First-principles data

At the r²SCAN level, Ba2Ga7Ge (space group P-4m2) shows a nearest neighbours (Ga–Ga) of 2.60 Å, a nearest neighbours (Ga–Ge) of 2.67 Å and a nearest neighbours (Ba–Ga) of 3.51 Å. According to r²SCAN, ScRh3B4 (space group P63/m, hexagonal) has a nearest neighbours (B–B) of 1.64 Å, a nearest neighbours (Rh–B) of 2.14 Å and a nearest neighbours (Sc–B) of 2.57 Å. At the r2SCAN+U level, ScCr2VO6 (space group R3, rhombohedral) shows a nearest neighbours (Cr–O) of 1.97 Å, a nearest neighbours (V–O) of 2.00 Å and a nearest neighbours (Sc–O) of 2.03 Å. At the r²SCAN level, Cr2GeC MAX phase (space group P63/mmc, hexagonal) shows a nearest neighbours (Cr–C) of 2.02 Å and a nearest neighbours (Cr–Ge) of 2.64 Å. According to r2SCAN+rVV10, La4PtSe3 (space group Cmmm, orthorhombic) has a nearest neighbours (La–Pt) of 2.92 Å and a nearest neighbours (La–Se) of 3.02 Å. At the r²SCAN level, Co2Ni9Zn (space group P4/mmm, tetragonal) shows a nearest neighbours (Co–Ni) of 2.44 Å, a nearest neighbours (Ni–Ni) of 2.47 Å and a nearest neighbours (Ni–Zn) of 2.47 Å. At the r²SCAN level, Rb2HgF4 (space group I4/mmm, tetragonal) shows a nearest neighbours (Hg–F) of 2.24 Å and a nearest neighbours (Rb–F) of 2.70 Å. At the r²SCAN level, BaRu4B4 (space group P42/n, tetragonal) shows a nearest neighbours (B–B) of 1.81 Å, a nearest neighbours (Ru–B) of 2.15 Å and a nearest neighbours (Ba–B) of 3.00 Å. According to r²SCAN, Ba4SrCa4 (space group I4/mmm, tetragonal) has a nearest neighbours (Ca–Ca) of 4.08 Å and a nearest neighbours (Ba–Sr) of 4.11 Å. At the r2SCAN+rVV10 level, Ba3La3ScTe8 (space group R-3m) shows a nearest neighbours (Sc–Te) of 3.03 Å, a nearest neighbours (La–Te) of 3.23 Å and a nearest neighbours (Ba–Te) of 3.41 Å. At the r²SCAN level, Ba7IrAu3 (space group Cm, monoclinic) shows a nearest neighbours (Ba–Ir) of 2.91 Å and a nearest neighbours (Ba–Au) of 3.24 Å. At the r2SCAN+rVV10 level, KLiNpCl5 (space group C2/c) shows a nearest neighbours (Li–Cl) of 2.35 Å, a nearest neighbours (Np–Cl) of 2.73 Å and a nearest neighbours (K–Cl) of 3.08 Å. At the r²SCAN level, Gd2CrN2H2 (space group I4/mmm) shows a nearest neighbours (Cr–H) of 1.78 Å, a nearest neighbours (Cr–N) of 2.06 Å and a nearest neighbours (Gd–N) of 2.32 Å. According to r2SCAN+rVV10, BaMg2Se3 (space group Immm, orthorhombic) has a nearest neighbours (Mg–Se) of 2.58 Å and a nearest neighbours (Ba–Se) of 3.40 Å. According to r²SCAN, BaCaZn2Ga2 (space group P-3m1, trigonal) has a nearest neighbours (Zn–Ga) of 2.64 Å, a nearest neighbours (Ca–Zn) of 3.05 Å and a nearest neighbours (Ba–Ga) of 3.59 Å. According to r2SCAN+U, Cs2Ni3PuF12 (space group C2/m, monoclinic) has a nearest neighbours (Ni–F) of 1.96 Å, a nearest neighbours (Pu–F) of 2.18 Å and a nearest neighbours (Cs–F) of 3.18 Å. According to r²SCAN, TiFe4Ir (space group F-43m, cubic) has a nearest neighbours (Fe–Fe) of 2.38 Å, a nearest neighbours (Fe–Ir) of 2.80 Å and a nearest neighbours (Ti–Fe) of 2.80 Å. According to r2SCAN+rVV10, C8H10Br2CdN6O2 (space group P-1, triclinic) has a nearest neighbours (N–H) of 1.01 Å, a nearest neighbours (C–H) of 1.08 Å, a nearest neighbours (C–O) of 1.24 Å, a nearest neighbours (C–N) of 1.33 Å, a nearest neighbours (Cd–N) of 2.26 Å and a nearest neighbours (H–Br) of 2.42 Å. At the r²SCAN level, Hf2Se (space group P63/mmc) shows a nearest neighbours (Hf–Se) of 2.75 Å. According to r²SCAN, Ba8In2Ge (space group C2/m, monoclinic) has a nearest neighbours (Ba–Ge) of 3.42 Å and a nearest neighbours (Ba–In) of 3.56 Å. At the r²SCAN level, Pd13Tl9 (space group P-3m1, trigonal) shows a nearest neighbours (Pd–Tl) of 2.73 Å. According to r²SCAN, Sr3Ca4Ag (space group P4/mmm, tetragonal) has a nearest neighbours (Ca–Ag) of 3.26 Å, a nearest neighbours (Ca–Ca) of 3.44 Å and a nearest neighbours (Sr–Sr) of 3.92 Å. At the r2SCAN+U level, Ca3YTi4O12 (space group Pm) shows a nearest neighbours (Ti–O) of 1.95 Å, a nearest neighbours (Y–O) of 2.27 Å and a nearest neighbours (Ca–O) of 2.32 Å. At the r²SCAN level, Hf2PtP2 (space group P63/mmc, hexagonal) shows a nearest neighbours (Pt–P) of 2.25 Å and a nearest neighbours (Hf–P) of 2.62 Å. According to r2SCAN+rVV10, HgPdBr4 (space group P21/c) has a nearest neighbours (Pd–Br) of 2.44 Å and a nearest neighbours (Hg–Br) of 2.71 Å. According to r2SCAN+rVV10, NaPb2InCl8 (space group P2/m, monoclinic) has a nearest neighbours (In–Cl) of 2.53 Å, a nearest neighbours (Na–Cl) of 2.77 Å and a nearest neighbours (Pb–Cl) of 2.78 Å. According to r²SCAN, Pd3In7 (space group Im-3m, cubic) has a nearest neighbours (Pd–In) of 2.78 Å. At the r2SCAN+rVV10 level, Mg7InBi6 (space group R3, rhombohedral) shows a nearest neighbours (Mg–Bi) of 2.91 Å and a nearest neighbours (In–Bi) of 3.14 Å. At the r2SCAN+rVV10 level, Cs2AgTaS4 (space group Fddd, orthorhombic) shows a nearest neighbours (Ta–S) of 2.29 Å, a nearest neighbours (Ag–S) of 2.54 Å and a nearest neighbours (Cs–S) of 3.53 Å. According to r²SCAN, NbRh3 (space group P63/mmc, hexagonal) has a nearest neighbours (Rh–Rh) of 2.70 Å and a nearest neighbours (Nb–Rh) of 2.73 Å. According to r²SCAN, Lu2GeO5 (space group P21/c, monoclinic) has a nearest neighbours (Ge–O) of 1.73 Å and a nearest neighbours (Lu–O) of 2.18 Å. At the r²SCAN level, ScInS2 (space group R-3m, rhombohedral) shows a nearest neighbours (Sc–S) of 2.60 Å and a nearest neighbours (In–S) of 3.15 Å.